Calculated properties

| Formula | Space group | Method | Result |
|---|---|---|---|
| CdMg2O3 | Immm, No. 71 | r²SCAN | unit-cell volume 128.4 Å³; number of formula units Z 2 |
| In (indium) | Im-3m, No. 229 | PBE | volume of the unit cell 55.58 Å³; number of atoms in the cell 2 |